DFT results

GGA-PBE gives Ba2OsH6 [Fm-3m] a unit cell volume (36 atoms) of 527.8 Å³.

r2SCAN+rVV10 predicts that L12 MnNi3 [Pm-3m] has a unit cell volume (4 atoms) of 44.33 Å³.

MACE-MPA-0 (machine-learned potential) predicts that gamma′-Fe4C has a unit cell volume (5 atoms) of 53.38 Å³.

r2SCAN+rVV10 gives r-BS [R-3m] a cell volume (hexagonal axes) of 164.0 Å³, a number of atoms in the cell of 12 and a volume per atom of 13.67 Å³.

BLYP predicts that CeCu2Si2 [I4/mmm] has a unit cell volume of 174.6 Å³ and a number of formula units Z of 2.

GGA-PBE predicts that Sr3Pt [I4/mcm] has a volume of the conventional unit cell (Z = 4) of 573.9 Å³.

r²SCAN predicts that SmSiBO5 [P3_1] has a unit-cell volume of 261.1 Å³, a number of formula units Z of 3 and a volume per atom of 10.88 Å³.

r²SCAN predicts that ScZrMnAl3 [P6_3mc] has a volume of the conventional unit cell (12 atoms) of 211.3 Å³ and a volume per atom of 17.61 Å³.